When CrPt₂Cd (P4/mmm) is calculated with HISS, the net magnetic moment is 0.00 μB/formula unit.
We ran LDA on LiVNbO₄ (P4₃22) (remark: not the ground state) and found that its net magnetic moment is 2.82 μB/formula unit.
We ran r2SCAN+rVV10 on ZrAsTe (P4/nmm) and found that its net magnetic moment is 0.00 μB/formula unit.
We ran r2SCAN on Zr2RuAl3 (P63/mmc) and found that its net magnetic moment is 0.51 μB/formula unit.
We ran r2SCAN+rVV10 on CoMnSe₃ (P1) and found that its net magnetic moment is 1.0 μB/formula unit.
When Fe3Ni5 (P2/m) is calculated with HISS (remark: doubtful: it relaxed to a cell whose proportions differ from the given one's by over 8%; another spin order may be lower), the net magnetic moment is 13.60 μB/formula unit.
When Li2CoRhO4 (R-3m) is calculated with PBEsol, the net magnetic moment is 0.00 μB/formula unit.
We ran r2SCAN+rVV10 on BC₃ (P6₃/mmc) and found that its net magnetic moment is 0.00 μB/formula unit.
When FrMnBr₂Cl (Cmcm) is calculated with r2SCAN+rVV10 (remark: not the ground state), the net magnetic moment is 5.0 μB/formula unit.
We ran r2SCAN+rVV10 on CsHg₅Cl₁₁ (C2/m) and found that its net magnetic moment is 0.00 μB/formula unit.
We ran rVV10 on CdI2-type VTe₂ (remark: other calculations of this phase find no net moment) and found that its net magnetic moment is 1.18 μB/formula unit.
We ran HSEsol on cubic Cs₂NaLaBr₆ and found that its net magnetic moment is 0.00 μB/formula unit.
We ran r2SCAN on NbNi₂Fe (P4/mmm) and found that its net magnetic moment is 2.17 μB/formula unit.
We ran PBEsol on EuCuSCl (P4/nmm) (remark: another spin order may be lower) and found that its net magnetic moment is 6.96 μB/formula unit.
When Cs2KCu2Br6 (C2/m) is calculated with r2SCAN+U+rVV10, the net magnetic moment is 1.00 μB/formula unit.
We ran LDA on Sr₃Zr₂RuO₉ (P4/mmm) and found that its net magnetic moment is 0.00 μB/formula unit.